Computed values

We ran r2SCAN+rVV10 on RaIn2P2 (P63/mmc) and found that its hole effective mass in the heaviest direction is 0.47 m_e, its vertical energy spacing from the valence band edge to the next band below is 1.21 eV, its minimum splitting between the top two valence bands near the VBM is 1.06 eV and its absolute VBM offset between spin channels is 0.00 eV.
When Eu4 N4 Zr1 (C2/c) is calculated with DFT-r2SCAN, the total magnetic moment per atom is 3.1 μ_B/atom.